Simulation summary

AgY<sub>4</sub> (I4/m), point defect Au<sub>Ag</sub>, 1 in every 5 substituted by DFT (r2SCAN) -> energy of substitution -1.2 eV
eulytine (bismuth orthosilicate), point defect Hg<sub>Bi</sub>, 1 in every 8 substituted by r2SCAN+rVV10 -> energy of substitution 4.6 eV
chalcopyrite ZnGeP2 (I-42d), Pt substituting for Ge, 1 in 8 by DFT (PBEsol) -> energy of substitution 0.7 eV
IrSi<sub>3</sub>Tb (I4mm), point defect Ga<sub>Si</sub> (5-fold site), 1 in every 15 substituted by DFT (r2SCAN) -> energy of substitution 0.2 eV
MgSSeZn (Cm), point defect Li<sub>Zn</sub> (site 1 of 3), 1 in every 9 substituted by MS0 (remark: doubtful: it includes the strain energy of another functional's geometry) -> energy of substitution 0.3 eV
Nb4W2C5 (C2), P substituting for C (site 4 of 5), 1 in 15 by r2SCAN+rVV10+SOC (remark: doubtful: it includes the strain energy of another functional's geometry) -> energy of substitution 1.7 eV
Hf5Zr2C3N4 (Cm), Se substituting for N (site 3 of 4), 1 in 12 by TM (remark: doubtful: it includes the strain energy of another functional's geometry) -> energy of substitution 3.6 eV
Ag<sub>3</sub>PSe<sub>4</sub> (Pmn2<sub>1</sub>), point defect Si<sub>P</sub>, 1 in every 4 substituted by hybrid DFT (HSE06) (remark: doubtful: it includes the strain energy of another functional's geometry) -> energy of substitution -0.5 eV
AlZn (P4/mmm), point defect Mg<sub>Zn</sub>, 1 in every 16 substituted by PET-OMat-S (machine-learned potential) -> energy of substitution 0.0 eV
Rb<sub>2</sub>SSb<sub>2</sub>Se<sub>3</sub> (P1), point defect Bi<sub>Se</sub> (site 2 of 3), 1 in every 12 substituted by mBEEF (remark: doubtful: it includes the strain energy of another functional's geometry) -> energy of substitution 2.3 eV
L12 Pd<sub>3</sub>Sn (Pm-3m), point defect Mn<sub>Sn</sub>, 1 in every 8 substituted by DFT (PBEsol) -> energy of substitution 1.6 eV
Pt<sub>5</sub>S<sub>4</sub>Se<sub>5</sub>Te (P3m1), point defect Al<sub>Pt</sub> (site 3 of 5), 1 in every 15 substituted by rVV10 -> energy of substitution -1.1 eV
Nb2W2S7Te (P3m1), Ta substituting for W (site 2 of 2), 1 in 6 by r2SCAN+D3(BJ)-ATM -> energy of substitution -1.2 eV
delta-Al<sub>3</sub>Ni<sub>2</sub>, point defect Li<sub>Al</sub> (6-fold site), 1 in every 18 substituted by DFT (r2SCAN) -> energy of substitution 1.6 eV
Ti3Ta3Si4 (C2), Sb substituting for Si (site 3 of 3), 1 in 12 by rev-vdW-DF2 (remark: doubtful: it includes the strain energy of another functional's geometry) -> energy of substitution 2.3 eV
AgAl7 (Fm-3m), Zn substituting for Al (next to 2 Ag and 10 Al), 1 in 28 by DFT-LDA (remark: doubtful: it includes the strain energy of another functional's geometry) -> energy of substitution 0.1 eV
CuAl2-type NiTa<sub>2</sub>, point defect Ti<sub>Ni</sub>, 1 in every 8 substituted by DFT (PBEsol) -> energy of substitution 1.9 eV
cubic UNi4Zn (No. 216), hafnium substituting for uranium (Hf_U), substituted fraction x = 1/4 by hybrid DFT (HSE06) -> energy of substitution -1.1 eV
fergusonite yttrium orthoniobate, point defect Ga<sub>Nb</sub>, 1 in every 4 substituted by hybrid DFT (HSE06) -> energy of substitution 8.1 eV
HgO<sub>6</sub>PdRh<sub>2</sub> (Cmmm), point defect As<sub>O</sub> (2-fold site), 1 in every 18 substituted by DFT (r2SCAN) -> energy of substitution 2.6 eV
Ag<sub>2</sub>GeS<sub>3</sub>SeSr (P1), point defect P<sub>S</sub> (site 3 of 3), 1 in every 12 substituted by hybrid DFT (HSE06) (remark: doubtful: it includes the strain energy of another functional's geometry) -> energy of substitution 1.9 eV
rock salt scandium monoselenide (Fm-3m), point defect Co<sub>Sc</sub>, 1 in every 16 substituted by AM05 (remark: doubtful: it includes the strain energy of another functional's geometry) -> energy of substitution 1.8 eV
Ca3Ta3WN8 (R-3m), O substituting for N (6-fold site), 1 in 16 by BEEF-vdW (remark: doubtful: it includes the strain energy of another functional's geometry) -> energy of substitution -2.0 eV
S<sub>4</sub>Se<sub>3</sub>Zn<sub>7</sub> (R3), point defect P<sub>Se</sub>, 1 in every 6 substituted by r2SCAN+SOC -> energy of substitution 2.3 eV
Br<sub>6</sub>K<sub>2</sub>LaRb (R3), point defect Ba<sub>La</sub>, 1 in every 4 substituted by rev-vdW-DF2 (remark: doubtful: it includes the strain energy of another functional's geometry) -> energy of substitution 2.7 eV
CoVO4 (C2/m), Sn substituting for V, 1 in 6 by DFT (PBEsol) (remark: doubtful) -> energy of substitution 4.6 eV
Cu<sub>2</sub>GaInSe<sub>4</sub> (I-42m), point defect Ge<sub>Ga</sub>, 1 in every 4 substituted by PET-OMat-S (machine-learned potential) -> energy of substitution 1.3 eV
D019 SnTi<sub>3</sub> (P6<sub>3</sub>/mmc), point defect Cd<sub>Sn</sub>, 1 in every 6 substituted by PET-OMAD-S (machine-learned potential) -> energy of substitution 1.4 eV
2H-barium nickel trioxide, point defect Sc<sub>Ba</sub>, 1 in every 6 substituted by hybrid DFT (HSE06) -> energy of substitution -0.9 eV
hexagonal V2GaC (No. 194), silver substituting for gallium (Ag_Ga), substituted fraction x = 1/8 by hybrid DFT (HSE06) -> energy of substitution 1.4 eV
SO<sub>3</sub> (sulfuric anhydride) (P2<sub>1</sub>/c), point defect Nb<sub>S</sub>, 1 in every 8 substituted by r2SCAN+D3(BJ) -> energy of substitution -3.2 eV
Cs<sub>3</sub>H<sub>5</sub>Pt (P4/mbm), point defect K<sub>Cs</sub> (14-fold site), 1 in every 12 substituted by DFT (PBEsol) -> energy of substitution 0.3 eV